Within r²SCAN linear response, Monte Carlo, Co4Zn9 in I-43m (transition: Curie) is found to have a TC (linear response) of 693 K.